Calculated properties

When La on Ba's site in Ba2ZnBi2 [Ibam] (in the growth that favours it most) is calculated with r²SCAN+rVV10 with HSE06 band edges, the E_f(q = +1, EF = E_VBM) is 0.28 eV and the E_f(q = 0, EF = E_VBM) is 0.81 eV.
We ran r²SCAN with HSE06 band edges on Ta at an interstitial site (Ta_i) in beta-Si3N4 (in the growth regime where the defect forms most readily) and found that its E_f(q = -1, EF = E_VBM) is 12.99 eV and its E_f(q = -2, EF = E_VBM) is 19.39 eV.
When interstitial Sb (Sb_i) in gallium aluminum antimonide (GaAl2Sb3) [Cc] (in the growth regime where the defect forms most readily) is calculated with r²SCAN+rVV10 with HSE06 band edges, the E_f(q = +1, EF = E_VBM) is 3.29 eV, the E_f(q = 0, EF = E_VBM) is 3.58 eV, the E_f(q = -1, EF = E_VBM) is 4.19 eV and the E_f(q = -2, EF = E_VBM) is 6.33 eV.
When a Mg monovacancy (V_Mg) in ordered Mg0.5Cd0.5Te [I-42d] (in the growth regime where the defect forms most readily) is calculated with r²SCAN+rVV10 with HSE06 band edges (remark: further charges may be stable), the E_f(q = +4, EF = E_VBM) is 2.03 eV, the E_f(q = +3, EF = E_VBM) is 1.49 eV, the E_f(q = +2, EF = E_VBM) is 1.44 eV, the E_f(q = 0, EF = E_VBM) is 2.18 eV, the E_f(q = -1, EF = E_VBM) is 2.68 eV and the E_f(q = -2, EF = E_VBM) is 3.77 eV.